Q: What does r2SCAN+D3(BJ)-ATM give for GaAl₂N₃ (gallium aluminum nitride) (Imm2, no. 44)?
A: The cell volume is 128.0 Å³, the number of atoms in the cell is 12 and the volume per atom is 10.66 Å³.

Q: What does DFT (r2SCAN) give for the Mn-Co-Zn-In compound Mn₄Co₈ZnIn₃ (Pm3̄m, no. 221) (remark: doubtful)?
A: The cell volume is 209.0 Å³ and the number of formula units Z is 1.

Q: What does r2SCAN+U give for Ba₂ScPuO₆ (barium scandium plutonium oxide) (Fm3̄m, no. 225)?
A: The cell volume (Z = 4) is 608.8 Å³.

Q: What does r2SCAN+U give for K₃Cr₃TiO₈ (potassium chromium titanium oxide) (R3̄m, no. 166)?
A: The cell volume (hexagonal axes, Z = 3) is 571.5 Å³ and the volume per atom is 12.70 Å³.

Q: What does DFT (r2SCAN) give for Rb6PtGe2O2S6 (P-1)?
A: The cell volume is 477.7 Å³ and the number of atoms in the cell is 17.

Q: What does DFT-PBE give for Ta₃SiC₄ (P4̄3m, no. 215)?
A: The cell volume (8 atoms) is 106.6 Å³.

Task: estimate the DFT-PBEsol result for CsScS₂ (cesium scandium sulfide) (P6₃/mmc, no. 194).
Answer: cell volume (Z = 2) 199.1 Å³

Q: What does DFT (r2SCAN) give for Sc6TaNbO2 (Fm-3m)?
A: The cell volume (40 atoms) is 692.1 Å³ and the volume per atom is 17.30 Å³.